{"compound": "monoclinic Si6Sn5", "space_group": "C2/c", "method": "SG4", "remark": "doubtful: it includes the strain energy of another functional's geometry", "formation energy [eV per atom]": 0.19}
{"compound": "tetragonal thorium oxide selenide (ThOSe)", "space_group": "P4/nmm", "system": "O(i) center, in the growth that favours it most", "method": "r2SCAN with HSE06 band edges", "remark": "further charges may be stable", "formation energy with Fermi level at valence band top (charge 0) [eV]": 2.24, "formation energy with Fermi level at valence band top (charge -1) [eV]": 4.17, "formation energy with Fermi level at valence band top (charge -2) [eV]": 5.41}
{"compound": "rhombohedral O24Te7W", "space_group": "R-3", "system": "temperature: 300", "method": "DFT-HSE06", "lattice thermal conductivity in its best direction at 300 K by the Boltzmann equation in HSE06 [W/(m K)]": 49.82, "mean lattice thermal conductivity with one isotope of each element at 300 K by the Boltzmann equation in HSE06 [W/(m K)]": 39.60, "share of the heat-carrying phonons' scattering that is by four-phonon collisions at 300 K by the Boltzmann equation in HSE06 [%]": 2.0, "free path beyond which half of the heat is carried at 300 K by the Boltzmann equation in HSE06 [nm]": 80.9, "lattice thermal conductivity along a at 300 K by the Boltzmann equation in HSE06 [W/(m K)]": 33.14, "lattice thermal conductivity along b at 300 K by the Boltzmann equation in HSE06 [W/(m K)]": 33.14}
{"compound": "orthorhombic BaCaCdSb2", "space_group": "Cmc2_1", "system": "+1% uniaxial strain along [100]", "method": "DFT-HSE06", "longest distance from Ca to its first shell of neighbours [Å]": 3.462, "mean transverse strain [%]": -0.315}